Simulation summary

r2SCAN predicts that GaS2V in P-6m2, hexagonal has a net moment of 0.00 μB per formula unit.
PBE gives Gd2O2S3Zn2 in I-4m2, tetragonal a net moment of 0.00 μB per formula unit.
PBEsol0 predicts that ilmenite-type nickel(II) titanate (remark: not the ground state) has a net moment of 2.0 μB per formula unit.
r2SCAN gives Ge15MoO56Sc16 in R-3m, rhombohedral (remark: the magnetic order is undecided) a net moment of 2.00 μB per formula unit.
HSE06 gives Co2Pt3Ni2 in I4mm (remark: doubtful: the cell isn't fully relaxed; another spin order may be lower) a net moment of 7.04 μB per formula unit.
r2SCAN predicts that N3OTi8 in C2/m, monoclinic has a net moment of 0.00 μB per formula unit.
r2SCAN predicts that CoGa4Mg in Pmma, orthorhombic has a net moment of 0.00 μB per formula unit.
r2SCAN predicts that CuTiSe2 in P21/m has a net moment of 1.0 μB per formula unit.
HSE06+D3 predicts that lead uranate in Pbcm, orthorhombic has a net moment of 0.00 μB per formula unit.
r2SCAN predicts that BaSrSn in Pnma has a net moment of 0.00 μB per formula unit.
r2SCAN predicts that Co2Pd in P-3m1, trigonal has a net moment of 4.04 μB per formula unit.
r2SCAN predicts that In2IrLa in Cmcm, orthorhombic has a net moment of 0.00 μB per formula unit.
PBE+D3(BJ) predicts that HfSe8VZr2 in C2/m, monoclinic (remark: another spin order may be lower) has a net moment of 1.18 μB per formula unit.
r2SCAN gives BeNi4W in C2/m, monoclinic a net moment of 0.00 μB per formula unit.
LDA+SOC gives Pt4RuTa in F-43m, cubic a net moment of 0.18 μB per formula unit.
rMS-RPBEl gives Cr3Mn2RuV2 in Pmmm, orthorhombic (remark: doubtful; another spin order may be lower) a net moment of 2.24 μB per formula unit.
HSE06+D3 gives Na2NiO2 in Cmc21, orthorhombic a net moment of 0.00 μB per formula unit.
r2SCAN gives Al3Ni5 in Cmmm, orthorhombic a net moment of 0.00 μB per formula unit.
r2SCAN predicts that O5PbY2 in Pnma, orthorhombic has a net moment of 0.00 μB per formula unit.
LDA gives GeIr2Mn in Fm-3m, cubic (remark: another spin order may be lower) a net moment of 4.88 μB per formula unit.
HSE12s predicts that Ag2Co3Ru3 in P3m1, trigonal (remark: not the ground state) has a net moment of 12.60 μB per formula unit.
r²SCAN+U+rVV10 gives Ag5Cl16Mn3 in Cm, monoclinic a net moment of 10.03 μB per formula unit.
r²SCAN+rVV10 predicts that tin disulfide in Pa-3, cubic has a net moment of 0.00 μB per formula unit.
vdW-DF-cx gives tetragonal Mn2Sb in P4/nmm (remark: not the ground state) a net moment of 6.78 μB per formula unit.